- Al$_3$CuLa$_3$Ge$_2$ (P$\bar{6}$2m): GGA-PBEsol volume of the conventional unit cell (9 atoms) 196.7 Å³
- Al$_2$ZnCr (I$\bar{4}$m2): GGA-PBEsol conventional cell volume (8 atoms) 106.6 Å³, volume per atom 13.33 Å³
- PtNb$_2$ (I4/mcm): optB88-vdW volume of the unit cell 214.9 Å³, number of formula units Z 4, volume per atom 17.90 Å³
- ZrIn$_2$BaSe$_6$ (P$\bar{1}$): r²SCAN volume of the conventional unit cell (40 atoms) 1239 Å³, volume per atom 30.97 Å³
- orthorhombic Ruddlesden–Popper Ni$_3$La$_4$O$_{10}$ (Cmce): PBE+D3 cell volume 821.4 Å³, number of atoms in the cell 68, volume per atom 12.08 Å³
- V$_5$BiO$_{10}$ (C2/m): r2SCAN+U volume of the unit cell (Z = 8) 1460 Å³
- BSe (Fmm2): vdW-DF3-opt1 unit cell volume (16 atoms) 259.1 Å³
- ScBiTe$_3$ (C2/m): r2SCAN+rVV10 unit cell volume (60 atoms) 1963 Å³
- PtNiPd$_2$Ge$_4$ (Pm): LDA cell volume (Z = 1) 120.4 Å³
- MoTa$_5$N$_6$ (Pmm2): GGA-PBEsol unit cell volume 126.3 Å³, number of formula units Z 1
- Cu5FeS4 (P-42m): r²SCAN volume of the unit cell (10 atoms) 158.4 Å³, volume per atom 15.84 Å³
- Bi$_5$Ca$_8$P (I$\bar{4}$): r2SCAN+rVV10 volume of the unit cell 843.4 Å³, number of atoms in the cell 28, volume per atom 30.12 Å³
- ScAlSe2Br2 (#164): r2SCAN+D4 unit cell volume 328.8 Å³, number of formula units Z 2, volume per atom 27.40 Å³
- LaLuCu2O2Se2 (P4mm): MACE-MPA-0+D3(BJ) (machine-learned potential) unit cell volume (Z = 1) 131.2 Å³
- GaZn$_3$La (I4mm): r²SCAN unit-cell volume (10 atoms) 194.3 Å³, volume per atom 19.43 Å³
- Ge$_3$Si$_3$C$_8$ (R3m): MACE-MPA-0 (machine-learned potential) unit cell volume (hexagonal axes) 449.6 Å³, number of atoms in the cell 42
- Al$_2$In$_3$N$_3$P$_2$ (Cm): PET-OMat-S (machine-learned potential) cell volume (20 atoms) 342.5 Å³
- SrRbSi$_2$NH$_6$F$_{22}$ (P1): r²SCAN conventional cell volume (Z = 1) 424.4 Å³
- YBiO2Se (Cmcm): r²SCAN cell volume (Z = 4) 359.8 Å³, volume per atom 17.99 Å³
- Zr2TiZn (P4/mmm): GGA-PBEsol unit cell volume (4 atoms) 75.27 Å³, volume per atom 18.82 Å³
- K2MgCdAs2 (P-4m2): WC unit cell volume 159.2 Å³, number of formula units Z 1
- AlPdSc$_2$ (P4/mmm): r²SCAN conventional cell volume 74.36 Å³, number of formula units Z 1
- TiHfSrBaO$_6$ (Pmmm): GGA-PBEsol volume of the unit cell 131.2 Å³, number of atoms in the cell 10
- LiAgTe (Pnma): GGA-PBEsol cell volume V 255.0 Å³, number of formula units Z 4, volume per atom 21.25 Å³
- YZrGe (I4/mmm): r²SCAN volume of the unit cell 275.2 Å³, number of atoms in the cell 12
- SnCu$_2$MgTe$_4$ (I$\bar{4}$): GGA-PBEsol volume of the conventional unit cell (16 atoms) 467.7 Å³
- CuNi$_2$C$_2$ (P4/mbm): r²SCAN volume of the unit cell (Z = 2) 89.60 Å³
- Cd$_2$MgTe$_3$ (P$\bar{3}$m1): r²SCAN cell volume V (6 atoms) 165.9 Å³
- C40 TaSi2 (P6422): PET-MAD-S 1.6 (machine-learned potential) cell volume V (9 atoms) 128.0 Å³
- Sr2Si5N8 (Pmn21): r2SCANh unit cell volume 361.8 Å³, number of formula units Z 2, volume per atom 12.06 Å³
- Co$_4$Nb$_4$Si$_3$Ge (P$\bar{4}$3m): r²SCAN unit cell volume 177.0 Å³, number of formula units Z 1
- Pt3O4 (Cmmm): r²SCAN unit cell volume 183.7 Å³, number of atoms in the cell 14